Calculated properties

According to N12, ordered Ga0.4Al0.6Sb (Cm) has a cell volume V of 572.5 Å³ and a number of atoms in the cell of 20.

According to DFT-HSE06, Ti3Nb3Ir2 (Pmm2) has a volume of the conventional unit cell (8 atoms) of 129.3 Å³.

According to MACE-MPA-0 (machine-learned potential), Fe2Ir5Si (Pbam) (remark: not the ground state) has a unit cell volume (16 atoms) of 219.0 Å³ and a volume per atom of 13.68 Å³.

According to DFT-PBEsol, ThFe2H2 (P6/mmm) has a cell volume (Z = 1) of 55.49 Å³.

According to DFT-r2SCAN, BaB2C5H2 (C2/m) has a unit cell volume (Z = 4) of 557.2 Å³.

At the MACE-MPA-0+D3(BJ) (machine-learned potential) level, NaCa2AsO (P4/mmm) shows a conventional cell volume of 95.88 Å³, a number of atoms in the cell of 5 and a volume per atom of 19.18 Å³.

According to DFT-PBEsol, Co3Pt2 (C2/m) has a cell volume of 124.4 Å³, a number of atoms in the cell of 10 and a volume per atom of 12.44 Å³.

At the DFT (LDA) level, ScCuSe2 (C2/m) shows a unit cell volume of 307.3 Å³, a number of formula units Z of 4 and a volume per atom of 19.21 Å³.

At the DFT-r2SCAN level, Mo8GeSi15 (P4mm) shows a unit cell volume of 323.0 Å³ and a number of atoms in the cell of 24.

At the DFT-PBE level, PbBi (P4/mmm) shows a unit cell volume (Z = 1) of 64.43 Å³.

At the DFT-PBEsol level, CaY2Ag2Au (I4mm) shows a unit cell volume of 554.4 Å³ and a number of formula units Z of 4.

At the DFT-r2SCAN level, Li2BeSiO4 (lithium beryllium silicate) (Pc) shows a unit cell volume of 140.5 Å³ and a number of atoms in the cell of 16.

According to PET-MAD-S 1.6 (machine-learned potential), Sc2AlN3 (P4/mmm) has a volume of the conventional unit cell (12 atoms) of 124.8 Å³.

According to DFT-r2SCAN, FeCo5Pt12 (Cmmm) has a cell volume of 507.6 Å³ and a number of formula units Z of 2.

According to r2SCAN+rVV10, InI2F (Cmcm) has a volume of the conventional unit cell of 609.9 Å³ and a number of atoms in the cell of 16.

At the DFT-PBEsol level, CdBeZn2S4 (I-42m) shows a cell volume V of 303.3 Å³ and a number of atoms in the cell of 16.